First-principles data

When HgHfF6 (R-3) is calculated with r²SCAN, the theoretical smallest direct band-gap energy Eg,dir is 4.77 eV and the theoretical band gap including spin-orbit coupling is 4.08 eV.
We ran HSE06 on Cs5As6F (P-6m2) and found that its theoretical smallest direct band-gap energy Eg,dir is 1.33 eV.
When GdRhTe (F-43m) is calculated with HSE06, the theoretical smallest direct band-gap energy Eg,dir is 0.98 eV.
We ran HSE06 on AlAs3S5Cl4 (P2_1/m) and found that its theoretical smallest direct band-gap energy Eg,dir is 3.15 eV and its theoretical band gap including spin-orbit coupling is 3.12 eV.
When Ca5Sn2As6 (Pbam) is calculated with r²SCAN+rVV10, the theoretical smallest direct band-gap energy Eg,dir is 0.64 eV and the theoretical band gap including spin-orbit coupling is 0.53 eV.
We ran HSE06 on Na3Rh2VSe6 (C2/m) and found that its theoretical smallest direct band-gap energy Eg,dir is 1.63 eV.
When AlGeSe3 (P-31m) is calculated with HSE06, the theoretical smallest direct band-gap energy Eg,dir is 2.35 eV and the theoretical band gap including spin-orbit coupling is 1.93 eV.
We ran HSE06 on KNaMgGeO4 (Pca21) and found that its theoretical smallest direct band-gap energy Eg,dir is 5.40 eV.